First-principles data

crystal & space group & method & remark & E_form [eV atom⁻¹] \\
\hline
LaNiIn & P-62m & r2SCAN & - & -0.50 \\
Hf2TaS2Se4 & Cm & r2SCAN-L & doubtful: it includes the strain energy of another functional's geometry & -1.34 \\
SrSc2O4 (strontium scandate) & C2/m & rVV10 & - & -3.38 \\
CaMgCd4 & C2/m & r2SCAN & - & -0.23 \\
Ca2Pd3Sn2 & R3m & SevenNet-0 (machine-learned potential) & - & -0.74 \\
FeCoPd2 & P3m1 & SevenNet-l3i5 (machine-learned potential) & - & 0.02 \\
Ca3Ag2 & P-3m1 & optPBE-vdW & - & -0.27 \\
CrB-type scandium monosilicide & - & BEEF-vdW & - & -0.81 \\